First-principles data

| Compound | Symmetry | Functional | Bare Drude plasma energy [eV] | Smallest eigenvalue of the unscreened plasma frequency tensor [eV] | Lowest plasmon excitation energy [eV] | Localized surface plasmon resonance quality factor −ε1/ε2 at 633 nm | Absorptance averaged over the solar spectrum in the opaque limit [%] | T_lum (film thickness 10 nm) [%] |
|---|---|---|---|---|---|---|---|---|
| tetragonal Sc4Pt3In | P4/mmm | DFT (r2SCAN) | 4.98 | 4.81 | 12.27 | 0.50 | 41 | 55 |